DFT results

According to r2SCAN+rVV10, Ge₃SiTe₅ (space group P31m) has a conventional cell volume of 1544 Å³ and a number of atoms in the cell of 54. According to r2SCAN+rVV10, KTh2Se6 (space group Immm) has a conventional cell volume (Z = 2) of 511.7 Å³. According to r2SCAN, CaTh2NbSn5 (space group Cmcm) has a conventional cell volume (36 atoms) of 963.0 Å³. According to PBEsol, rock-salt SnSb has a conventional cell volume (8 atoms) of 225.4 Å³. According to r2SCAN+rVV10, ScCoBi7 (space group C2/m) has a conventional cell volume (Z = 4) of 1088 Å³. At the r2SCAN level, CaSrSi (space group Pnma) shows a conventional cell volume of 362.9 Å³ and a number of atoms in the cell of 12. At the r2SCAN+rVV10 level, CrLaS₃ (space group Pnma) shows a conventional cell volume (20 atoms) of 393.4 Å³. At the PBEsol level, RhIr₃ (space group P4/mmm) shows a conventional cell volume of 55.65 Å³ and a number of formula units Z of 1. According to LAK, KTaAs2 (space group I-42d) has a conventional cell volume (16 atoms) of 551.1 Å³ and a volume per atom of 34.44 Å³. According to PBEsol, ZrGeSi₄N₈ (space group F-43m) has a conventional cell volume (Z = 4) of 528.4 Å³. According to r2SCAN, Mg₄Al₃Os(HPO₄)₄(PO₄)₄·8H₂O (space group P1) has a conventional cell volume of 744.0 Å³, a number of formula units Z of 1 and a volume per atom of 9.790 Å³. According to PBEsol, MoHfN₂ (space group P-6m2) has a conventional cell volume (4 atoms) of 49.35 Å³. At the r2SCAN level, Sc₆BiS₄ (space group Cmcm) shows a conventional cell volume (Z = 4) of 866.4 Å³ and a volume per atom of 19.69 Å³. According to PET-MAD-S 1.6 (machine-learned potential), Zn2SnGeN4 (space group Pmn21) has a conventional cell volume of 197.4 Å³, a number of atoms in the cell of 16 and a volume per atom of 12.34 Å³. At the PBE level, kieserite-type CoSO₄·H₂O shows a conventional cell volume (36 atoms) of 369.4 Å³. According to MACE-MPA-0 (machine-learned potential), RbV2S2O (space group P4/mmm) has a conventional cell volume (6 atoms) of 120.6 Å³.